Computed values

Ga$_{2}$ZnAg (Pmna) | r²SCAN | mean net atomic charge of Ag from Bader analysis -0.29 e | mean net atomic charge of Zn from Bader analysis 0.17 e | mean net atomic charge of Ga from Bader analysis 0.06 e